Crystal & Space group & Case & Method & Remark & Result & experimental value \\
\hline
Ti3Rh4Zn & R-3m & - & DFT-r2SCAN & - & ρλ along the worst axis 11.3 ×10⁻¹⁶ Ω m² & - \\
Mg$_2$Lu$_2$Pt$_3$ & R-3m & - & DFT-r2SCAN & - & average volume per atom 19.9 Å³/atom & - \\
monoclinic HfO$_2$ & - & Sn–N complex (Sn$_{\mathrm{Hf}}$–N$_{\mathrm{O}}$) & DFT-r2SCAN & the host may rearrange around N_O–Sn_Hf(+5); N_O(+5) may not be converged & binding energy of the complex ((N$_{\mathrm{O}}$-Sn$_{\mathrm{Hf}}$)$^{5+}$ from N$_{\mathrm{O}}^{5+}$ + Sn$_{\mathrm{Hf}}^{0}$, positive = bound) -0.06 eV & - \\
RbSrH2F & P4/mmm & - & DFT-r2SCAN & - & EFG V$_{zz}$ (F) -1.29 ×10²¹ V/m²; asymmetry parameter of the electric field gradient at F 0.00 & - \\
RbNaFe$_2$Br$_8$ & C2/m & - & r2SCAN+U+rVV10 & - & abs(C$_Q$) for Na 0.514 MHz; max. NQR freq. (Na) 0.257 MHz; EFG V$_{zz}$ (Fe) -1.78 ×10²¹ V/m²; asymmetry parameter of the electric field gradient at Fe 0.03 & - \\
Y$_3$Mg$_2$Au$_3$Sn & Amm2 & - & DFT-r2SCAN & - & Y 4d partial density of states at the Fermi level per eV per Y atom 0.78; Au 5d partial density of states at the Fermi level per eV per Au atom 0.051; Sn 5s partial density of states at the Fermi level per eV per Sn atom 0.021; Sn 5p partial density of states at the Fermi level per eV per Sn atom 0.36 & - \\
Sc$_2$ZrNiAg$_2$Al$_3$ & Amm2 & - & DFT-r2SCAN & - & average Bader charge of Sc 1.57 e; average Bader charge of Zr 1.46 e; average Bader charge of Ni -3.07 e; average Bader charge of Ag -2.05 e; average Bader charge of Al 0.85 e & - \\
pyrochlore Nd$_2$Tc$_2$O$_7$ & - & for T = 600 K & DFT-r2SCAN & - & median mean free path Λ of thermal energy carriers 23 nm; thermal-conductivity-weighted median phonon group velocity 3.3 km s⁻¹; median relaxation time τ of the heat carriers 4.9 ps & - \\
Be$_2$GeSiN$_4$ (100) & I-4 & - & r2SCAN+rVV10 & - & surface energy per unit area 4.03 J/m2 & - \\
NiIn$_2$SnTe & P4/mmm & - & r2SCAN+rVV10 & - & unscreened Drude plasma frequency ħω_p 2.86 eV; lowest principal unscreened plasma frequency 2.62 eV; lowest bulk plasmon energy 12.26 eV; solar absorptance at zero transmittance 41 %; visible transmittance T$_{vis}$ at a film thickness of 10 nm 12 %; spectral width of the indefinite-permittivity range 0.00 eV & - \\
Cd$_3$ZnTe$_4$ & P-43m & Te-site vacancy, in the growth regime where the defect forms most readily & r2SCAN+rVV10 with HSE06 band edges & - & defect formation energy at the valence band maximum (q = +2) 0.33 eV; defect formation energy at the valence band maximum (q = 0) 1.56 eV; defect formation energy at the valence band maximum (q = -1) 3.42 eV; defect formation energy at the valence band maximum (q = -2) 4.72 eV; defect formation energy at the valence band maximum (q = -3) 7.42 eV & - \\
monoclinic ScAl$_3$N$_4$(010) [wurtzite (11-20)] deposited on hexagonal AlN(11-20) & - & - & r2SCAN+rVV10 & - & work of separation 4.95 J/m2; shortest film–substrate distance 1.84 angstrom; interface dipole Δ -0.846 eV & - \\
Rb$_5$CuAs$_2$ & P6$_3$/mmc & - & r2SCAN+rVV10 & - & energy above the convex hull 7 meV atom⁻¹; cohesive energy 2.22 eV/atom; D$_{calc}$ 3.64 g/cc & - \\
LaAg$_4$Zn$_2$ & I4/mmm & - & DFT-r2SCAN & - & ω$_p$ 4.89 eV; RMS Fermi velocity 6.02 ×10⁵ m/s; ρλ 13.3 ×10⁻¹⁶ Ω m²; minimum plasma frequency 4.74 eV; maximum Drude plasma frequency 5.19 eV; ρλ along the most favorable axis 11.2 ×10⁻¹⁶ Ω m² & - \\
Rh2CuZn3 & Cmmm & - & DFT-r2SCAN & - & calculated band gap 0.00 eV & - \\
Sc$_3$AgC & R-3c & - & DFT-r2SCAN & - & per-atom electron population of the occupied Sc(3d) states 1.8; DOS-weighted average of E − E$_F$ over occupied Sc 3d states -1.76 eV; per-atom electron population of the occupied Ag(4d) states 9.7; DOS-weighted average of E − E$_F$ over occupied Ag 4d states -5.05 eV; per-atom electron population of the occupied C(2p) states 3.6; DOS-weighted average of E − E$_F$ over occupied C 2p states -2.38 eV & - \\
Tl$_3$PbZn$_2$F$_9$ & P-3m1 & - & DFT-r2SCAN & - & average Bader charge of Tl 0.88 e; average Bader charge of Pb 1.59 e; average Bader charge of Zn 1.51 e; average Bader charge of F -0.80 e & - \\
Sc3MgRu2 & P4/mmm & neutral Ru vacancy, Ru-rich & DFT-r2SCAN & - & formation energy before geometry optimization 1.91 eV; change in total magnetization 0.0 μ_B & - \\
tetragonal YOF & - & - & DFT-r2SCAN & - & yttrium phonon band centre 195 cm^-1; oxygen phonon band centre 449 cm^-1; fluorine phonon band centre 251 cm^-1 & - \\
Zr$_3$Pd$_2$PtIn$_3$ (11-20) & P-62m & top layer In, then 2 Zr & DFT-r2SCAN & - & work function φ 3.95 eV & - \\
Hg2B & P-3m1 & - & RPA@r2SCAN & doubtful: it includes the strain energy of another functional's geometry & enthalpy of formation 0.39 eV/atom & - \\
Nb$_2$Ni$_3$Zn & Fmmm & - & DFT-r2SCAN & - & ρλ along the worst axis 13.3 ×10⁻¹⁶ Ω m² & - \\
Li$_6$HfZr$_2$N$_6$ & P-31m & - & DFT-r2SCAN & - & G 124 GPa; Young modulus 289 GPa & - \\
C36 HfFe$_2$ & - & - & r2SCAN + spin-orbit coupling & - & magnetization due to electron spin 0.99 T & HfFe2 (MgCu2 type, Fd-3m): saturation moment per atom 0.973 μB \\